First-principles data

Crystal; Symmetry; System; Theory; Remark; Only stable charge [e]
wurtzite GaN; P63mc; Si on Ga's site next to Sn on Ga's site; HSE06 hybrid DFT; shallow levels aren't counted; 2